First-principles data

When NiAs-type MgTe is calculated with SevenNet-l3i5 (machine-learned potential), the cell volume V is 107.0 Å³ and the number of atoms in the cell is 4.
We ran rMS-RPBEl on OTiVZr (Immm, No. 71) and found that its unit-cell volume (16 atoms) is 226.5 Å³.
When Mo5TaV2 (I4/mmm, No. 139) is calculated with PET-OMAD-S (machine-learned potential), the unit cell volume (Z = 2) is 238.9 Å³ and the volume per atom is 14.93 Å³.
We ran PBEsol on BrI6Rb (R-3m, No. 166) and found that its unit cell volume (hexagonal axes, Z = 3) is 1102 Å³ and its volume per atom is 45.91 Å³.
When GeSi6Sn (Pmm2, No. 25) is calculated with PBEsol, the unit-cell volume is 175.2 Å³ and the number of formula units Z is 1.
We ran PET-OMAD-S (machine-learned potential) on OsTeTi (F-43m, No. 216) and found that its unit cell volume is 229.7 Å³, its number of formula units Z is 4 and its volume per atom is 19.15 Å³.
When Ag2GeHgSe3Te (Cm, No. 8) is calculated with PET-OMAD-S (machine-learned potential), the cell volume (16 atoms) is 432.9 Å³ and the volume per atom is 27.06 Å³.
We ran PBE on AsGa3PSb (P3m1, No. 156) and found that its cell volume (Z = 1) is 148.6 Å³.